- Ba3As4 [Fdd2]: r2SCAN+rVV10 and r2SCAN (remark: signs depend on the cell's orientation) piezoelectric charge coefficient d15 -4.6 pC/N, piezoelectric charge coefficient d24 0.5 pC/N, piezoelectric charge coefficient d31 -0.7 pC/N, piezoelectric charge coefficient d32 0.2 pC/N, piezoelectric charge coefficient d33 -1.7 pC/N
- Li$_3$AlSiO$_5$ [Pna2$_1$, orthorhombic]: DFT (r2SCAN) (remark: signs depend on the cell's orientation) piezoelectric charge coefficient d15 -3.6 pC/N, piezoelectric charge coefficient d24 -3.6 pC/N, piezoelectric charge coefficient d31 -3.1 pC/N, piezoelectric charge coefficient d32 -3.9 pC/N, piezoelectric charge coefficient d33 8.3 pC/N
- K3MoO(SH)S3 [Pmn21]: r2SCAN+rVV10 and r2SCAN (remark: signs depend on the cell's orientation) piezoelectric charge coefficient d15 6.0 pC/N, piezoelectric charge coefficient d24 0.0 pC/N, piezoelectric charge coefficient d31 2.7 pC/N, piezoelectric charge coefficient d32 1.4 pC/N, piezoelectric charge coefficient d33 -1.1 pC/N
- SrTi$_2$O$_5$ [C2, monoclinic]: DFT (r2SCAN) (remark: signs depend on the cell's orientation) piezoelectric charge coefficient d14 0.1 pC/N, piezoelectric charge coefficient d16 0.7 pC/N, piezoelectric charge coefficient d21 -0.5 pC/N, piezoelectric charge coefficient d22 11.7 pC/N, piezoelectric charge coefficient d23 -7.5 pC/N, piezoelectric charge coefficient d25 0.8 pC/N
- ZrVSi2O7 [C2]: r2SCAN+U and HSE06 (remark: signs depend on the cell's orientation) piezoelectric charge coefficient d34 2.2 pC/N, piezoelectric charge coefficient d36 -1.1 pC/N
- Ba$_5$OS$_4$ [I4, tetragonal]: r2SCAN+rVV10 and r2SCAN (remark: signs depend on the cell's orientation) piezoelectric charge coefficient d14 -1.2 pC/N, piezoelectric charge coefficient d15 0.9 pC/N, piezoelectric charge coefficient d31 -1.3 pC/N, piezoelectric charge coefficient d33 6.0 pC/N
- Zn3BeO4 [I-42m]: DFT (r2SCAN) (remark: signs depend on the cell's orientation) piezoelectric charge coefficient d14 -8.5 pC/N, piezoelectric charge coefficient d36 -7.7 pC/N
- SrNbVO$_6$ [P3, trigonal]: DFT (r2SCAN) (remark: signs depend on the cell's orientation) piezoelectric charge coefficient d11 -4.4 pC/N, piezoelectric charge coefficient d14 -6.0 pC/N, piezoelectric charge coefficient d15 11.1 pC/N, piezoelectric charge coefficient d22 2.6 pC/N, piezoelectric charge coefficient d31 0.6 pC/N, piezoelectric charge coefficient d33 1.8 pC/N
- Ga2S3 [Cm]: r2SCAN+rVV10 and r2SCAN (remark: signs depend on the cell's orientation) piezoelectric charge coefficient d31 -0.8 pC/N, piezoelectric charge coefficient d32 -0.2 pC/N, piezoelectric charge coefficient d33 -1.4 pC/N, piezoelectric charge coefficient d35 -14.8 pC/N
- NiTaO$_4$ [I4$_1$md, tetragonal]: r2SCAN+U and HSE06 (remark: signs depend on the cell's orientation) piezoelectric charge coefficient d15 3.1 pC/N, piezoelectric charge coefficient d31 0.4 pC/N, piezoelectric charge coefficient d33 4.0 pC/N